Crystal  Symmetry  Theory  Density by the RPA [g/cm³]
monoclinic Fe5Ni7  C2/m, No. 12  derived from the RPA on the volume (on r²SCAN's orbitals)  8.32